RuScLa (P4/nmm, tetragonal) / r2SCAN / ε2^inter(0.5 eV) 41 / ε2^inter(0.75 eV) 42 / ε2^inter(1 eV) 25 / ε2^inter(1.25 eV) 16 / ε2^inter(1.5 eV) 22 / ε2^inter(2 eV) 25
Mo3Nb5 (P4/mmm, tetragonal) / r2SCAN / ε2^inter(3 eV) 21 / ε2^inter(5 eV) 21
AlYLa2O (P4/mmm, tetragonal) / r2SCAN / ε2^inter(0.5 eV) 14 / ε2^inter(0.75 eV) 31 / ε2^inter(1 eV) 26 / ε2^inter(1.25 eV) 25 / ε2^inter(1.5 eV) 34 / ε2^inter(2 eV) 19
Ga4InTi5 (P4/mmm, tetragonal) / r2SCAN / ε2^inter(0.5 eV) 41 / ε2^inter(0.75 eV) 21 / ε2^inter(1 eV) 23 / ε2^inter(1.25 eV) 23 / ε2^inter(1.5 eV) 20 / ε2^inter(2 eV) 17
CaIrAl (Pbcm) / r2SCAN / ε2^inter(3 eV) 10 / ε2^inter(5 eV) 4.6
Sr2PtGa7 (P-4m2) / r2SCAN / ε2^inter(0.5 eV) 72 / ε2^inter(0.75 eV) 42 / ε2^inter(1 eV) 23 / ε2^inter(1.25 eV) 18 / ε2^inter(1.5 eV) 14 / ε2^inter(2 eV) 28
Ir3Ni3Ta2 (Pmmm, orthorhombic) / r2SCAN / ε2^inter(0.5 eV) 58 / ε2^inter(0.75 eV) 46 / ε2^inter(1 eV) 36 / ε2^inter(1.25 eV) 29 / ε2^inter(1.5 eV) 30 / ε2^inter(2 eV) 40
Cu2CaGeSi (I4mm, tetragonal) / r2SCAN / ε2^inter(3 eV) 13 / ε2^inter(5 eV) 7.4
Mg2Zr2Pt3 (R3m) / r2SCAN / ε2^inter(0.5 eV) 34 / ε2^inter(0.75 eV) 46 / ε2^inter(1 eV) 59 / ε2^inter(1.25 eV) 51 / ε2^inter(1.5 eV) 32 / ε2^inter(2 eV) 16
Sc2CSb (R-3m, rhombohedral) / r2SCAN / ε2^inter(3 eV) 10 / ε2^inter(5 eV) 9.0
In6Cu4Y (I-42m, tetragonal) / r2SCAN / ε2^inter(3 eV) 11 / ε2^inter(5 eV) 4.6
SrPd3AuIn (P-6m2) / r2SCAN / ε2^inter(3 eV) 8.4 / ε2^inter(5 eV) 4.9
Sn2Ag4Ca3 (C2/m, monoclinic) / r2SCAN / ε2^inter(0.5 eV) 42 / ε2^inter(0.75 eV) 28 / ε2^inter(1 eV) 23 / ε2^inter(1.25 eV) 22 / ε2^inter(1.5 eV) 20 / ε2^inter(2 eV) 18
Ga5PdLa (P4/mmm, tetragonal) / r2SCAN / ε2^inter(3 eV) 11 / ε2^inter(5 eV) 7.3
Pt5SnSi (P4/mmm) / r2SCAN / ε2^inter(3 eV) 17 / ε2^inter(5 eV) 7.2
AlIn2Pd4Ca (R-3m, rhombohedral) / r2SCAN / ε2^inter(3 eV) 7.0 / ε2^inter(5 eV) 5.2